- thorium tritelluride [#63]: r²SCAN+rVV10 unit cell volume (Z = 4) 583.5 Å³, volume per atom 36.47 Å³
- ordered Cs0.5Rb0.5LiS [#99]: r2SCAN unit cell volume (6 atoms) 149.5 Å³, volume per atom 24.92 Å³
- Y3Sc2Al3O12 garnet: r2SCAN cell volume 1875 Å³, number of formula units Z 8
- ZrSnSe4 [P2/m]: rev-vdW-DF2 cell volume (Z = 1) 155.5 Å³
- Ba2AlSbO6 [#225]: r2SCAN volume of the unit cell (Z = 4) 506.4 Å³
- Pd2CuGa [P4/mmm]: r2SCAN cell volume V (Z = 1) 55.00 Å³
- Pt2Se3S [#10]: rev-vdW-DF2 unit cell volume 258.2 Å³, number of formula units Z 2
- Li5Ca3Zn2 [#127]: r2SCAN cell volume 490.4 Å³, number of formula units Z 2, volume per atom 24.52 Å³
- Nb4AlC2P [P-6m2]: r2SCAN volume of the conventional unit cell (8 atoms) 113.3 Å³
- ordered Zr0.5Ti0.5O2 [#115]: SevenNet-0 (machine-learned potential) cell volume V 65.32 Å³, number of atoms in the cell 6, volume per atom 10.89 Å³
- In3GaO6 [#146]: PBEsol unit cell volume (hexagonal axes) 355.7 Å³, number of formula units Z 3, volume per atom 11.86 Å³
- Cs2Na2HfS4 [#21]: r2SCAN unit cell volume (18 atoms) 611.0 Å³
- ordered ZnS0.5Se0.5 [#115]: PBEsol volume of the unit cell 82.77 Å³, number of atoms in the cell 4, volume per atom 20.69 Å³
- CaIrO3-type magnesium metasilicate: HSE06 unit cell volume (20 atoms) 161.6 Å³
- orthorhombic platinum silicide: PET-OMat-S (machine-learned potential) unit-cell volume (Z = 4) 122.5 Å³
- ordered La2Hf0.5Ti0.5NbO3N3 [#1]: r2SCAN unit cell volume (20 atoms) 265.8 Å³, volume per atom 13.29 Å³